DFT results

* HfTiCN in Pmn2$_1$: DFT-PBEsol conventional cell volume 90.60 Å³, number of atoms in the cell 8
* ZnLa2MnO6 in R-3: r2SCAN+rVV10 volume of the unit cell (hexagonal axes, 30 atoms) 349.9 Å³
* monoclinic Li$_2$MnO$_3$: MACE-MPA-0 (machine-learned potential) unit cell volume 208.9 Å³, number of atoms in the cell 24
* Cd$_2$HgS$_2$Te in I-4m2: DFT-PBEsol unit cell volume (12 atoms) 335.8 Å³
* Cu$_3$NiAl$_4$ intermetallic in R3: DFT-PBEsol volume of the conventional unit cell (hexagonal axes) 310.3 Å³, number of atoms in the cell 24
* Th$_7$Pt$_3$ intermetallic in P6$_3$mc: DFT (r2SCAN) volume of the conventional unit cell 566.4 Å³, number of atoms in the cell 20, volume per atom 28.32 Å³
* strontium copper nitride SrCuN in Cmcm: DFT (r2SCAN) unit-cell volume 231.8 Å³, number of formula units Z 4, volume per atom 19.32 Å³
* LaHg$_3$ intermetallic in P6$_3$/mmc: DFT (r2SCAN) unit cell volume (8 atoms) 207.7 Å³
* Mn$_3$CuAl$_4$ intermetallic in Pmmm: DFT (r2SCAN) cell volume 108.1 Å³, number of atoms in the cell 8
* indium gallium antimonide In$_3$GaSb$_4$ in I2$_1$2$_1$2$_1$: DFT (r2SCAN) unit cell volume 1073 Å³, number of formula units Z 4
* Mg$_2$Ag$_3$In intermetallic in P-3m1: PET-OMAD-S (machine-learned potential) unit cell volume 108.5 Å³, number of atoms in the cell 6
* Ca2Rh4InAs3 in P-4m2: DFT (r2SCAN) volume of the unit cell (Z = 1) 183.8 Å³, volume per atom 18.38 Å³